First-principles data

With r²SCAN+rVV10, we obtain for ZnIn2Te3Se (P1) (remark: without LO-TO splitting) a highest phonon wavenumber at q = 0 (without LO–TO splitting) of 197 cm⁻¹.
Calculations on SrCaNI (P-6m2) with PBEsol (remark: without LO-TO splitting) yield a highest phonon wavenumber at q = 0 (without LO–TO splitting) of 438 cm⁻¹.
With SevenNet-0 (machine-learned potential), we obtain for Ta2InC (P6_3/mmc) (remark: without LO-TO splitting) a highest phonon wavenumber at q = 0 (without LO–TO splitting) of 578 cm⁻¹.
With rev-vdW-DF2, we obtain for 1T-hafnium diselenide (P-3m1) (remark: without LO-TO splitting) a highest phonon wavenumber at q = 0 (without LO–TO splitting) of 215 cm⁻¹.
Calculations on Pt2AgAu (P2/m) (-1% biaxial strain in the (001) plane) with EAM (force field) (remark: without LO-TO splitting) yield a highest phonon wavenumber at q = 0 (without LO–TO splitting) of 201 cm⁻¹.
Calculations on Sr2Ga3 (Cmcm) with MACE-MPA-0 (machine-learned potential) (remark: without LO-TO splitting) yield a highest phonon wavenumber at q = 0 (without LO–TO splitting) of 178 cm⁻¹.
Calculations on K2PdS2 (Pbam) with PBEsol (remark: without LO-TO splitting) yield a highest phonon wavenumber at q = 0 (without LO–TO splitting) of 326 cm⁻¹.
With rVV10, we obtain for β-AuSe (C2/m) (+1.5% uniaxial strain along [001]) (remark: without LO-TO splitting) a highest phonon wavenumber at q = 0 (without LO–TO splitting) of 207 cm⁻¹.
Calculations on BaRh2S6 (P-31m) with PET-OMAD-S (machine-learned potential) (remark: without LO-TO splitting) yield a highest phonon wavenumber at q = 0 (without LO–TO splitting) of 337 cm⁻¹.
Calculations on RbGeO (I4/mmm) with MACE-MPA-0 (machine-learned potential) (remark: doubtful: it relaxed to a cell whose proportions differ from the given one's by over 8%; without LO-TO splitting) yield a highest phonon wavenumber at q = 0 (without LO–TO splitting) of 686 cm⁻¹.
Calculations on AmO2 (Fm-3m) with PBEsol (remark: without LO-TO splitting) yield a highest phonon wavenumber at q = 0 (without LO–TO splitting) of 436 cm⁻¹.
Calculations on Ba2Zn2P2O (C2/m) with r²SCAN (remark: without LO-TO splitting) yield a highest phonon wavenumber at q = 0 (without LO–TO splitting) of 388 cm⁻¹.
With SevenNet-l3i5 (machine-learned potential), we obtain for CaPdBi2O6 (R3) (remark: without LO-TO splitting) a highest phonon wavenumber at q = 0 (without LO–TO splitting) of 517 cm⁻¹.
With r²SCAN, we obtain for ordered Mg0.4Zn0.6S0.8Te0.2 (R3m) (remark: without LO-TO splitting) a highest phonon wavenumber at q = 0 (without LO–TO splitting) of 402 cm⁻¹.
With r²SCAN+D3(BJ), we obtain for Cu2VS4 (P-42m) (remark: without LO-TO splitting) a highest phonon wavenumber at q = 0 (without LO–TO splitting) of 474 cm⁻¹.
With r²SCAN, we obtain for Er2O2Se (P-3m1) (remark: without LO-TO splitting) a highest phonon wavenumber at q = 0 (without LO–TO splitting) of 484 cm⁻¹.